Compound & Symmetry & Case & Method & Result \\
\hline
orthorhombic LaGaOSe2 & Pca2_1 & - & r2SCAN, quasi-harmonic to first order, at constant pressure, with the electrons' part, if any & constant-pressure heat capacity C_p at room temperature computed with the r2SCAN functional 116.0 J/(mol K) \\
monoclinic Ba3Al2P4 & C2/c & - & r2SCAN+rVV10 & vibrational entropy S_vib at T = 50 K 40.5 J/(mol K); vibrational entropy S_vib at T = 100 K 106.2 J/(mol K); vibrational entropy S_vib at T = 200 K 216.0 J/(mol K); vibrational entropy S_vib at T = 298 K 294.3 J/(mol K); vibrational entropy S_vib at T = 600 K 443.7 J/(mol K); vibrational entropy S_vib at T = 1000 K 556.2 J/(mol K) \\
tetragonal TiFe3Al2 (101) & P4/mmm & thickness t = 10.9 Å & PBEsol+DMFT & Sommerfeld coefficient γ 51.852 mJ/(mol K²) \\
tetragonal NbSi4C5 & I-4m2 & - & DFT-r2SCAN & lowest q = 0 optical phonon frequency ν_opt (minus sign if imaginary) 133.1 cm^-1; mean coefficient of linear thermal expansion at room temperature 0.878 ppm/°C; mode-averaged Grüneisen parameter at room temperature 0.247; heat capacity C_p at room temperature 153.4 J/(mol K); entropy at 298.15 K 129.1 J/(mol K) \\
BeSiAsP & I212121 & - & DFT-r2SCAN & vibrational entropy S_vib at T = 50 K 3.6 J/(mol K); vibrational entropy S_vib at T = 100 K 17.2 J/(mol K); vibrational entropy S_vib at T = 200 K 48.8 J/(mol K); vibrational entropy S_vib at T = 298 K 77.2 J/(mol K); vibrational entropy S_vib at T = 600 K 138.0 J/(mol K); vibrational entropy S_vib at T = 1000 K 186.8 J/(mol K) \\
hexagonal Zr2Mn3Ge & P6_3/mmc & - & DFT-r2SCAN & energy above the convex hull 63 meV atom⁻¹; cohesive energy of the solid 4.54 eV/atom; density of states at the Fermi level 0.55 per eV per atom; unenhanced Sommerfeld coefficient γ 7.86 mJ/(mol K²); calculated density 6.92 g/cm3 \\
KTl2NpCl8 & P2/m & - & r2SCAN+rVV10 & energy above the convex hull 112 meV atom⁻¹; cohesive energy of the solid 3.45 eV/atom; density of states at the Fermi level 0.09 per eV per atom; unenhanced Sommerfeld coefficient γ 2.5 mJ/(mol K²); calculated density 4.12 g/cm3; heat of formation with spin-orbit effects included -1.668 eV/atom \\
AgCuPuS3 & P-1 & - & DFT-r2SCAN & energy above the convex hull 41 meV atom⁻¹; cohesive energy of the solid 4.13 eV/atom; density of states at the Fermi level 0.39 per eV per atom; unenhanced Sommerfeld coefficient γ 5.46 mJ/(mol K²); calculated density 5.82 g/cm3; heat of formation with spin-orbit effects included -0.992 eV/atom \\
PdPt12Sn3 & P4/mmm & - & DFT-r2SCAN & energy above the convex hull 28 meV atom⁻¹; cohesive energy of the solid 5.41 eV/atom; density of states at the Fermi level 0.92 per eV per atom; unenhanced Sommerfeld coefficient γ 34.7 mJ/(mol K²); calculated density 18.16 g/cm3; heat of formation with spin-orbit effects included -0.254 eV/atom \\
K2Pd3Te4 & Fddd & element: K & r2SCAN, harmonic, at constant volume & harmonic vibrational heat capacity at 298 K calculated with r2SCAN 218.7 J/(mol K) \\
orthorhombic Ba3VS5 & Pnma & - & r2SCAN+rVV10 & Cv (T = 50 K) 81.9 J/(mol K); Cv (T = 100 K) 147.6 J/(mol K); Cv (T = 200 K) 191.7 J/(mol K); Cv (T = 298 K) 207.0 J/(mol K); Cv (T = 600 K) 219.6 J/(mol K); Cv (T = 1000 K) 222.3 J/(mol K) \\
orthorhombic Mg2ZnSe2S & Cmc2_1 & - & DFT-r2SCAN & vibrational entropy S_vib at T = 50 K 21.6 J/(mol K); vibrational entropy S_vib at T = 100 K 63.0 J/(mol K); vibrational entropy S_vib at T = 200 K 136.2 J/(mol K); vibrational entropy S_vib at T = 298 K 188.4 J/(mol K); vibrational entropy S_vib at T = 600 K 288.0 J/(mol K); vibrational entropy S_vib at T = 1000 K 363.6 J/(mol K) \\
orthorhombic TaWCo6 & Pmm2 & biaxially strained by -1% in the (001) plane & PBEsol+DMFT & Sommerfeld coefficient γ 44.856 mJ/(mol K²) \\
orthorhombic Mg2Pd5Ag & Pbam & - & DFT-r2SCAN & energy above the convex hull 20 meV atom⁻¹; cohesive energy of the solid 3.79 eV/atom; density of states at the Fermi level 0.60 per eV per atom; unenhanced Sommerfeld coefficient γ 11.28 mJ/(mol K²); calculated density 9.21 g/cm3 \\
orthorhombic Mo2RhNi & Pmmm & - & PET-OMAD-S (machine-learned potential) & lowest q = 0 optical phonon frequency ν_opt (minus sign if imaginary) 108.5 cm^-1; mean coefficient of linear thermal expansion at room temperature 8.566 ppm/°C; mode-averaged Grüneisen parameter at room temperature 2.239; heat capacity C_p at room temperature 95.44 J/(mol K); entropy at 298.15 K 123.28 J/(mol K) \\
monoclinic Ti5N2 & C2/c & - & PBEsol+DMFT at 600 K with a fixed double counting & magnetic-ion PDOS normalized to the total DOS at the poorer DMFT gap edge (0 when the gap is absent or determined by a wide band) 0.00 %; electronic heat capacity coefficient by DMFT 11.69 mJ/(mol K²) \\